Computed values

- aluminum niobate (AlNbO<sub>4</sub>) (#13), (0 0 1) face, 7.3 Å film: HSE03 surface electron affinity 3.49 eV
- HgMg<sub>3</sub>Se<sub>4</sub> (#31), fluorine-for-selenium substitution (F<sub>Se</sub>), site 4b at 0.24 0.34 0.87: r2SCAN+rVV10 with HSE06 band edges (remark: further charges may be stable) (-1/+1) level relative to the valence band maximum 1.80 eV, (-1/+1) level's depth below the conduction band minimum 0.77 eV
- RhO2F6 (P-1), at 2 GPa: rVV10 lowest optical phonon frequency at Γ (imaginary shown as negative) 85.68 cm⁻¹
- RbGe2N3 (Cmc21): r2SCAN+SOC VB spin splitting 0.00 meV, spin splitting of the conduction band 0.00 meV
- a-Si<sub>38.1</sub>Mg<sub>5.2</sub>O<sub>7.4</sub>N<sub>49.3</sub>: r2SCAN+rVV10 (remark: a learned potential made the glass) density 3.002 g/cm³, Young modulus 229.297 GPa, average coordination number of the cations 4.059, mean bond length 1.782 Å, energy of formation from the elements -1.314 eV per atom
- AgAl<sub>6</sub>Ga<sub>8</sub> (#147): r²SCAN shortest Ga–Al bond length 2.63 Å, shortest Ag–Al bond length 2.67 Å
- AlInO<sub>6</sub>W (#163), at 600 K: r²SCAN phonon thermal conductivity in the a direction inside one 100 nm grain 3.4 W m-1 K-1, single-grain lattice thermal conductivity κ<sub>l</sub> (b axis, 100 nm grain) 3.4 W m-1 K-1, lattice thermal conductivity along the c axis within a single 100 nm grain 2.9 W m-1 K-1
- BaINSr (#166): r2SCAN+rVV10 average net Bader charge per Ba atom 1.30 e, average net Bader charge per Sr atom 1.44 e, average net Bader charge per N atom -1.93 e, average net Bader charge per I atom -0.81 e
- CaScP (I4/mmm): r²SCAN (ρλ)_max (worst transport axis) 107 ×10⁻¹⁶ Ω m², charge-current spin polarization P<sub>j</sub> 35 %
- Hf<sub>7</sub>O<sub>16</sub>Zr (#1), zirconium vacancy (V<sub>Zr</sub>), in the growth that favours it most: r2SCAN with HSE06 band edges formation energy (charge -4, Fermi level at VBM) 13.40 eV
- FeO<sub>6</sub>SbSr<sub>2</sub> (#2): r2SCAN+U mean atoms-in-molecules (AIM) basin volume for Sr 15.7 Å^3, mean atoms-in-molecules (AIM) basin volume for Fe 7.4 Å^3, mean atoms-in-molecules (AIM) basin volume for Sb 8.6 Å^3, mean atoms-in-molecules (AIM) basin volume for O 12.9 Å^3
- BaCaMgP<sub>2</sub> (#36), at 300 K: r2SCAN+rVV10 percentage ratio of third-order to harmonic forces under classical thermal sampling 17, 4ph percentage of the scattering rate of heat-carrying modes 6, coherence contribution to lattice thermal conductivity in percent 4
- Ba<sub>2</sub>Se<sub>3</sub>Zn (#62): r2SCAN+rVV10 ratio of bulk modulus to shear modulus 1.74, longitudinal elastic wave velocity (v<sub>l</sub>) 3.71 km s⁻¹, transverse sound velocity 2.12 km s⁻¹, Debye sound velocity v<sub>D</sub> 2.35 km s⁻¹, Debye temperature (Θ<sub>D</sub>) 227 K, amorphous limit of the lattice thermal conductivity 0.46 W m-1 K-1
- Ag<sub>2</sub>AlGa<sub>3</sub> (#12): r²SCAN g(E<sub>F</sub>) 0.25 per eV per atom
- Rb4YbI6 (R-3c): r2SCAN+SOC VB spin splitting 0.00 meV, spin-splitting coefficient α<sub>VB</sub> 0.00 eV Å, spin splitting of the conduction band 0.00 meV, linear spin-splitting coefficient of the conduction band 0.00 eV Å
- C<sub>3</sub>NTa<sub>6</sub> (#146): r²SCAN unscreened free-electron (Drude) plasma energy 3.29 eV, lowest unscreened intraband plasma energy over electric-field directions 3.20 eV, solar-weighted absorptance of an optically thick sample 45 %, visible light transmission (VLT) through a 10 nm film 21 %, mean ε2 over 800–2500 nm (interband only, no Drude term) 30